Computed values

Crystal & Space group & experimental value & Theory & Result \\
\hline
Y$_{2}$SnSe & I4$_{1}$/amd, tetragonal & - & r2SCAN+rVV10 & energy above the convex hull 2 meV/atom; E$_{coh}$ per atom 5.22 eV per atom; total DOS at the Fermi energy 0.17 per eV per atom; γ$_{bare}$ 1.60 mJ/(mol K²); D$_{calc}$ 5.78 g/cm3; formation energy with SOC -1.505 eV per atom \\
ordered LaTe$_{0.75}$S$_{0.25}$ & R$\bar{3}$m, rhombohedral & - & r2SCAN+rVV10 & energy above the convex hull 16 meV/atom; E$_{coh}$ per atom 5.42 eV per atom; total DOS at the Fermi energy 0.55 per eV per atom; γ$_{bare}$ 2.60 mJ/(mol K²); D$_{calc}$ 6.40 g/cm3; formation energy with SOC -1.977 eV per atom \\
Y$_{8}$SiSe$_{4}$S$_{3}$ & R$\bar{3}$m, rhombohedral & - & r2SCAN & energy above the convex hull 3 meV/atom; E$_{coh}$ per atom 5.56 eV per atom; total DOS at the Fermi energy 0.39 per eV per atom; γ$_{bare}$ 14.9 mJ/(mol K²); D$_{calc}$ 5.18 g/cm3 \\
Ca$_{2}$La$_{2}$Rh$_{3}$ & R$\bar{3}$m, rhombohedral & - & r2SCAN & energy above the convex hull 62 meV/atom; E$_{coh}$ per atom 4.60 eV per atom; total DOS at the Fermi energy 0.46 per eV per atom; γ$_{bare}$ 7.56 mJ/(mol K²); D$_{calc}$ 6.50 g/cm3 \\
ZrCoIn$_{5}$ & P4/mmm, tetragonal & - & r2SCAN & energy above the convex hull 42 meV/atom; E$_{coh}$ per atom 3.37 eV per atom; total DOS at the Fermi energy 0.40 per eV per atom; γ$_{bare}$ 6.51 mJ/(mol K²); D$_{calc}$ 8.26 g/cm3 \\
Sc$_{5}$Ga & Cmmm, orthorhombic & - & r2SCAN & energy above the convex hull 78 meV/atom; E$_{coh}$ per atom 4.02 eV per atom; total DOS at the Fermi energy 0.55 per eV per atom; γ$_{bare}$ 7.74 mJ/(mol K²); D$_{calc}$ 3.62 g/cm3 \\
Na$_{3}$Mn$_{2}$ZrTe$_{6}$ & C2/m, monoclinic & - & r2SCAN+rVV10 & energy above the convex hull 26 meV/atom; E$_{coh}$ per atom 3.49 eV per atom; total DOS at the Fermi energy 0.34 per eV per atom; γ$_{bare}$ 9.7 mJ/(mol K²); D$_{calc}$ 5.17 g/cm3; formation energy with SOC -0.874 eV per atom \\
Pd$_{4}$Ag$_{5}$ & I4/mmm, tetragonal & - & r2SCAN & energy above the convex hull 5 meV/atom; E$_{coh}$ per atom 3.49 eV per atom; total DOS at the Fermi energy 0.29 per eV per atom; γ$_{bare}$ 6.21 mJ/(mol K²); D$_{calc}$ 11.04 g/cm3 \\
PdInBi$_{3}$ & C2/m, monoclinic & - & r2SCAN+rVV10 & energy above the convex hull 156 meV/atom; E$_{coh}$ per atom 3.02 eV per atom; total DOS at the Fermi energy 0.37 per eV per atom; γ$_{bare}$ 4.35 mJ/(mol K²); D$_{calc}$ 10.32 g/cm3; formation energy with SOC -0.044 eV per atom \\
Sc$_{3}$RhGaAl$_{2}$Ge$_{2}$ & Amm2, orthorhombic & - & r2SCAN & energy above the convex hull 0.0 meV/atom; E$_{coh}$ per atom 4.83 eV per atom; total DOS at the Fermi energy 0.29 per eV per atom; γ$_{bare}$ 6.12 mJ/(mol K²); D$_{calc}$ 5.41 g/cm3 \\
Ag6ZnAl & P4/mmm & - & r2SCAN & energy above the convex hull 40 meV/atom; E$_{coh}$ per atom 2.80 eV per atom; total DOS at the Fermi energy 0.28 per eV per atom; γ$_{bare}$ 5.20 mJ/(mol K²); D$_{calc}$ 9.26 g/cm3 \\
TiRhIn$_{5}$ & P4/mmm, tetragonal & - & r2SCAN & energy above the convex hull 74 meV/atom; E$_{coh}$ per atom 3.43 eV per atom; total DOS at the Fermi energy 0.49 per eV per atom; γ$_{bare}$ 8.12 mJ/(mol K²); D$_{calc}$ 8.20 g/cm3 \\
Y$_{3}$Au$_{4}$Zn$_{7}$ & C2/m, monoclinic & - & r2SCAN & energy above the convex hull 0.0 meV/atom; E$_{coh}$ per atom 3.17 eV per atom; total DOS at the Fermi energy 0.43 per eV per atom; γ$_{bare}$ 14.0 mJ/(mol K²); D$_{calc}$ 9.73 g/cm3; formation energy with SOC -0.598 eV per atom \\
MnAu$_{4}$ & I4/mmm, tetragonal & MnAu4 (ordered tetragonal, I4/m): density = 16.7 g/cm³ & r2SCAN & energy above the convex hull 54 meV/atom; E$_{coh}$ per atom 3.53 eV per atom; total DOS at the Fermi energy 0.33 per eV per atom; γ$_{bare}$ 3.85 mJ/(mol K²); D$_{calc}$ 16.34 g/cm3; formation energy with SOC -0.148 eV per atom \\
Na2PuAgSb2 & Pmc21 & - & r2SCAN+rVV10 & energy above the convex hull 9 meV/atom; E$_{coh}$ per atom 3.05 eV per atom; total DOS at the Fermi energy 0.23 per eV per atom; γ$_{bare}$ 3.24 mJ/(mol K²); D$_{calc}$ 6.77 g/cm3; formation energy with SOC -0.584 eV per atom \\
Sr$_{2}$Cu$_{3}$ZnAl$_{4}$ & P$\bar{4}$m2, tetragonal & - & r2SCAN & energy above the convex hull 83 meV/atom; E$_{coh}$ per atom 3.35 eV per atom; total DOS at the Fermi energy 0.46 per eV per atom; γ$_{bare}$ 10.8 mJ/(mol K²); D$_{calc}$ 4.59 g/cm3 \\
Mo$_{3}$Ru & Pm$\bar{3}$n, cubic & - & r2SCAN & energy above the convex hull 72 meV/atom; E$_{coh}$ per atom 5.74 eV per atom; total DOS at the Fermi energy 1.00 per eV per atom; γ$_{bare}$ 9.48 mJ/(mol K²); D$_{calc}$ 10.6 g/cm3 \\
SrPdAs$_{2}$ & Cmcm, orthorhombic & - & r2SCAN & energy above the convex hull 7 meV/atom; E$_{coh}$ per atom 3.78 eV per atom; total DOS at the Fermi energy 0.31 per eV per atom; γ$_{bare}$ 2.92 mJ/(mol K²); D$_{calc}$ 6.45 g/cm3 \\
Hf$_{2}$RhAu & C2/m, monoclinic & - & r2SCAN & energy above the convex hull 0.0 meV/atom; E$_{coh}$ per atom 6.17 eV per atom; total DOS at the Fermi energy 0.51 per eV per atom; γ$_{bare}$ 4.84 mJ/(mol K²); D$_{calc}$ 14.51 g/cm3; formation energy with SOC -0.796 eV per atom \\
KAg$_{2}$MoCl$_{8}$ & P$\bar{1}$, triclinic & - & r2SCAN+U+rVV10 & energy above the convex hull 55 meV/atom; total DOS at the Fermi energy 0.11 per eV per atom; γ$_{bare}$ 3.0 mJ/(mol K²); D$_{calc}$ 3.58 g/cm3 \\
La$_{6}$Sb$_{3}$AsP$_{2}$ & C2/m, monoclinic & - & r2SCAN+rVV10 & energy above the convex hull 26 meV/atom; E$_{coh}$ per atom 5.31 eV per atom; total DOS at the Fermi energy 0.07 per eV per atom; γ$_{bare}$ 2.0 mJ/(mol K²); D$_{calc}$ 5.89 g/cm3; formation energy with SOC -1.650 eV per atom \\
Pd$_{8}$SnGe$_{2}$ & Immm, orthorhombic & - & r2SCAN & energy above the convex hull 38 meV/atom; E$_{coh}$ per atom 4.44 eV per atom; total DOS at the Fermi energy 0.28 per eV per atom; γ$_{bare}$ 7.2 mJ/(mol K²); D$_{calc}$ 10.79 g/cm3; formation energy with SOC -0.449 eV per atom \\
Ta$_{2}$VGa$_{2}$ & P4/mbm, tetragonal & - & r2SCAN & energy above the convex hull 70 meV/atom; E$_{coh}$ per atom 5.52 eV per atom; total DOS at the Fermi energy 0.38 per eV per atom; γ$_{bare}$ 4.50 mJ/(mol K²); D$_{calc}$ 11.68 g/cm3; formation energy with SOC -0.270 eV per atom \\
Li2PtP & R3m & - & r2SCAN & energy above the convex hull 0.0 meV/atom; E$_{coh}$ per atom 3.87 eV per atom; total DOS at the Fermi energy 0.27 per eV per atom; γ$_{bare}$ 2.60 mJ/(mol K²); D$_{calc}$ 6.79 g/cm3; formation energy with SOC -0.799 eV per atom \\